DFT results

TlBSe3 [Cc] by a search for surface states (r2SCAN+rVV10) => computed extension of empty surface states into the gap from the conduction band edge 0.00 eV, computed in-gap extent of occupied surface states above the bulk VBM 0.00 eV, computed part of the energy gap E_g taken up by surface states 0.00 eV
Mg4InSbTe4 [Cm] by a search for surface states (r2SCAN) (remark: may differ on a face or cut of like energy) => computed extension of empty surface states into the gap from the conduction band edge 0.00 eV, computed in-gap extent of occupied surface states above the bulk VBM 0.04 eV, computed part of the energy gap E_g taken up by surface states 0.04 eV